| Crystal | Space group | Method | Result |
|---|---|---|---|
| C10H4I2 | P21/c | r2SCAN+rVV10 | mean C Bader volume 12.9 Å^3; mean H Bader volume 7.1 Å^3; mean I Bader volume 42.0 Å^3 |
| α-Mn₂O₃ | Pbca, no. 61 | r2SCAN+U | mean Mn Bader volume 8.4 Å^3; mean O Bader volume 12.1 Å^3 |
| InBi₂O₅ | Pnma, no. 62 | r2SCAN meta-GGA | mean Bi Bader volume 17.4 Å^3; mean In Bader volume 12.9 Å^3; mean O Bader volume 14.2 Å^3 |
| YSc2Pd9 | P4/mmm | r2SCAN meta-GGA | mean Y Bader volume 13.1 Å^3; mean Sc Bader volume 9.9 Å^3; mean Pd Bader volume 17.9 Å^3 |
| BaMn3Ti18O38 | P-1 | r2SCAN+U | mean Ba Bader volume 21.0 Å^3; mean Mn Bader volume 10.9 Å^3; mean Ti Bader volume 7.1 Å^3; mean O Bader volume 12.6 Å^3 |
| PdCrSe4 | C2/m | r2SCAN+rVV10 | mean Pd Bader volume 15.5 Å^3; mean Cr Bader volume 10.4 Å^3; mean Se Bader volume 24.0 Å^3 |
| Ir₃CoNa₄S₈ | R3̄m, no. 166 | r2SCAN meta-GGA | mean Na Bader volume 9.0 Å^3; mean Co Bader volume 9.9 Å^3; mean Ir Bader volume 16.2 Å^3; mean S Bader volume 23.0 Å^3 |
| In₂PbBr₂Cl₂ | C2/m, no. 12 | r2SCAN+rVV10 | mean Pb Bader volume 24.2 Å^3; mean In Bader volume 29.8 Å^3; mean Br Bader volume 40.8 Å^3; mean Cl Bader volume 31.6 Å^3 |
| CdSbAsO6 | P-31c | r2SCAN meta-GGA | mean Cd Bader volume 14.5 Å^3; mean Sb Bader volume 9.1 Å^3; mean As Bader volume 5.9 Å^3; mean O Bader volume 13.0 Å^3 |
| Bi₂TbLi₃ | P3̄m1, no. 164 | r2SCAN meta-GGA | mean Li Bader volume 3.9 Å^3; mean Tb Bader volume 20.1 Å^3; mean Bi Bader volume 52.2 Å^3 |
| wurtzite CdSe | P6₃mc, no. 186 | r2SCAN+rVV10 | mean Cd Bader volume 22.1 Å^3; mean Se Bader volume 34.7 Å^3 |
| NaAlPO₄F | C2/c, no. 15 | r2SCAN meta-GGA | mean Na Bader volume 7.7 Å^3; mean Al Bader volume 3.1 Å^3; mean P Bader volume 2.7 Å^3; mean O Bader volume 14.3 Å^3; mean F Bader volume 11.5 Å^3 |